{"compound": "La6As2PSe3", "space_group": "C2/m, no. 12", "method": "r2SCAN+rVV10", "closest La–P contact distance [Å]": 2.97, "closest La–As contact distance [Å]": 3.02, "closest La–Se contact distance [Å]": 3.08}
{"compound": "GaNiBa2", "space_group": "R3m, no. 160", "method": "r2SCAN+rVV10", "closest Ni–Ga contact distance [Å]": 2.50, "closest Ba–Ga contact distance [Å]": 3.31, "closest Ba–Ni contact distance [Å]": 3.31}